Computed values

According to r²SCAN+rVV10, RbLiTlSe2 (C2/m) has a reflectance (450 nm) of 20 %, a reflectance (550 nm) of 15 %, a reflectance (633 nm) of 29 % and a reflectance (650 nm) of 31 %.